First-principles data

At the r2SCAN meta-GGA level, orthorhombic CuTa2O6 (space group Pmmm) shows a rms displacement along one axis at 0 K (Cu) of 0.039 Å, a rms displacement along one axis at 0 K (Ta) of 0.028 Å and a rms displacement along one axis at 0 K (O) of 0.054 Å. According to r2SCAN meta-GGA, Mn4Fe4Si7 (space group I4/mmm) has a density of 5.74 g/cm³, an energy above competing phases of 116 meV/atom, a cohesive energy of 4.51 eV/atom and a states at Fermi level of 0.40 per eV per atom. According to r²SCAN shifted to the HSE06 gap, wurtzite CdO has a refractive index at long wavelengths of 2.32, an electronic permittivity of 5.37, a refractive index at 589 nm of 2.15, a birefringence at long wavelengths of 0.087, a birefringence at 589 nm of 0.123 and an onset of direct absorption at 1 per μm of 1.11 eV. Measurements on CdO (Fm-3m) find an electronic permittivity of 5.4. Measurements on CdO (phase not stated) find a refractive index of 2.49 (lithium light). According to HSE06, with r²SCAN's spin-orbit correction, Sr3PbS4 (space group Pm-3m) (wavelength: 580, thickness: 500, diameter: 5, bias: 0, gap: HSE06, bands: semilocal) has a computed band gap in the photodiode of 0.78 eV. According to r2SCAN meta-GGA, Zr3Mo4 (space group I4/mmm) has a plasma frequency of 4.74 eV, a rms Fermi velocity of 4.29 ×10⁵ m/s, a resistivity times mean free path of 10.6 ×10⁻¹⁶ Ω m², a lowest plasma frequency of 3.70 eV, a highest plasma frequency of 5.18 eV and a resistivity times mean free path along best axis of 8.52 ×10⁻¹⁶ Ω m². According to r2SCAN meta-GGA, BaPtIrO6 (space group P312) has a shear modulus of 35.1 GPa, a Young's modulus of 94.2 GPa, a Poisson ratio of 0.34, a density of 7.47 g/cm³, a hydrostatic bulk modulus of 94.5 GPa and a universal anisotropy index of 0.80. According to r2SCAN meta-GGA, Sr2ZnN2 (space group I4/mmm) has a hole mass (in the ab plane) of 0.75 m_e. At the SevenNet-0 (machine-learned potential) level, RuPt (space group P4/mmm) shows a lowest optical phonon at the zone centre (negative if imaginary) of -53.87 cm⁻¹. At the r2SCAN meta-GGA level, TlH5P2O8 (space group C2/c) (remark: has imaginary modes) shows a most imaginary phonon frequency of -422 cm-1 and a highest phonon frequency of 3095 cm-1. At the optB88-vdW level, W3Ir (space group Pm-3n) shows a volume of 15.7 Å³/atom. At the r2SCAN meta-GGA level, Hf4Ir3Pd (space group Pm) shows a shear modulus of 47.3 GPa, a Young's modulus of 130 GPa, a Poisson ratio of 0.38, a density of 16 g/cm³, a hydrostatic bulk modulus of 169 GPa and a universal anisotropy index of 1.5. According to MACE-MPA-0 (machine-learned potential), Pd4InGaAl4 (space group C2/m) (at 3 GPa) has a volume of 16.7 Å³/atom. At the r2SCAN meta-GGA level, ordered Ba0.75Ca0.25Zn2 (space group P3m1) shows an electrons per atom (filled shells, Ba 5p) of 6.0, a band centre from the Fermi level (filled shells, Ba 5p) of -13.93 eV, an electrons per atom (filled shells, Zn 3d) of 10 and a band centre from the Fermi level (filled shells, Zn 3d) of -7.29 eV. According to r2SCAN meta-GGA, Ti3Cu4Si2 (space group P-62m) has a field gradient Vzz (Ti) of -1.70 ×10²¹ V/m², a field gradient's asymmetry (Ti) of 0.05, a quadrupole coupling size (Ti) of 10.2 MHz, a highest NQR line (Ti) of 2.18 MHz, a field gradient Vzz (Si) of -1.19 ×10²¹ V/m² and a field gradient's asymmetry (Si) of 0.00. At the r²SCAN+rVV10 level, Nb2VS6 (space group C2/m) shows a layer thickness between outermost nuclei of 3.04 Å, a layer strain when freed of 0.0 %, a layer spacing in the crystal of 6.01 Å and a shortest contact between layers of 3.61 Å. According to r²SCAN+U+rVV10, KFeBr3 (space group Pnma) has a shear modulus of 13.7 GPa, a Young's modulus of 34.8 GPa, a Poisson ratio of 0.27, a density of 4.08 g/cm³, a hydrostatic bulk modulus of 25.0 GPa and a universal anisotropy index of 0.49. At the r2SCAN meta-GGA level, K2RuW3O12 (space group R-3m) shows an energy above hull of 68 meV/atom, a cohesive energy of 5.78 eV/atom, a density of 5.69 g/cm³ and a formation energy with spin-orbit coupling of -2.105 eV/atom. According to HSE06+D3, LiI (space group P-3m1) has a lowest optical phonon at the zone centre (negative if imaginary) of 44.69 cm⁻¹. At the r²SCAN+rVV10 level, P-3m1 HfTe2(0001) on R-3m RbLaO2(10-11) shows a shortest distance across of 3.35 Å and an interface dipole of 1.59 eV. According to DFT (PBEsol), K4CdAsP (space group R3m) has a bulk modulus of 17 GPa. According to HSE06 hybrid DFT, B on Al's site in amorphous MgAl2O4 (mean over sites) (remark: this method missed its lab check; a learned potential made the glass; only 2 of 6 sites gave a value) has a vertical level above valence band (charge +1 to 0) of 2.51 eV and a vertical level below conduction band (charge +1 to 0) of 2.70 eV. At the DFT (PBEsol) level, Sc6AgGaC2 (space group Fm-3m) shows a largest atomic moment of 0.12 μB, a magnetisation of 0.11 T, a size of the spin polarisation at Fermi level of 57 % and a lead of parallel spins over the best other order of 5 meV per magnetic atom. At the HSEsol level, stannite-type Cu2CdSiTe4 shows an energy of formation of -0.29 eV/atom. At the r2SCAN meta-GGA level, Li3HoSb2 (space group P-3m1) shows a colour CIELAB (L*) of 71, a colour CIELAB (a*) of 1, a colour CIELAB (b*) of 4 and a colour CIELAB (C*) of 4.